Computed values

According to r2SCAN + SOC, Al2(AsO4)(OH)3 [C2/m] has a valence-band spin splitting of 0.00 meV, a spin-splitting parameter α of the valence band of 0.00 eV Å, a conduction-band spin splitting of 0.00 meV and a k-linear conduction-band spin-splitting coefficient of 0.00 eV Å.